DFT results

Q: What does DFT (r2SCAN) give for BiPO₄ in I4₁/amd, no. 141?
A: The electron occupation of the 2p subshell per oxygen atom is 5.0 and the occupied O 2p band center relative to the valence band maximum is -2.63 eV.